DFT results

We ran PET-OMat-S (machine-learned potential) on Ge<sub>13</sub>C in I-4m2 and found that its unit cell volume is 615.0 Å³ and its number of atoms in the cell is 28.
We ran LDA on lacunar spinel GaV<sub>4</sub>Se<sub>8</sub> in F-43m and found that its unit cell volume is 968.8 Å³ and its number of formula units Z is 4.
We ran PET-OMAD-S+D3(BJ) (machine-learned potential) on GaS in P-3m1 and found that its unit cell volume (4 atoms) is 80.25 Å³.
When CaO is calculated with r2SCAN+rVV10, the unit cell volume is 109.0 Å³, the number of formula units Z is 4 and the volume per atom is 13.62 Å³.
When Mg<sub>6</sub>Pd<sub>2</sub>Cu in P-3m1 is calculated with r²SCAN, the unit cell volume is 156.6 Å³ and the number of formula units Z is 1.
When Se in Pmma is calculated with LDA, the unit cell volume (4 atoms) is 85.59 Å³.
When AgAuSn8 in C222 is calculated with BEEF-vdW, the unit cell volume is 548.0 Å³ and the number of formula units Z is 2.
We ran GGA-PBE on SnGe in P-3m1 and found that its unit cell volume is 122.0 Å³ and its number of formula units Z is 2.